DFT results

With DD-RSH-CAM with spin-orbit coupling, we obtain for lanthanum molybdenum nitride (LaMoN3) in P31c a calculated smallest vertical gap relative to the band gap E_g, both from DD-RSH-CAM of 0.12 eV.
Calculations on KHgAuSnTe4 in C2 with DD-RSH-CAM with spin-orbit coupling yield a calculated smallest vertical gap relative to the band gap E_g, both from DD-RSH-CAM of 0.09 eV.
With DD-RSH-CAM with spin-orbit coupling, we obtain for LaSbS3 in P21/c a calculated smallest vertical gap relative to the band gap E_g, both from DD-RSH-CAM of 0.25 eV.
With DD-RSH-CAM with spin-orbit coupling, we obtain for alpha-strontium metasilicate in C2/c a calculated smallest vertical gap relative to the band gap E_g, both from DD-RSH-CAM of 0.06 eV.